Formula; Space group; Functional; Mean interband ε2 from 800 to 2500 nm
CaCoC; P21/c; r2SCAN; 24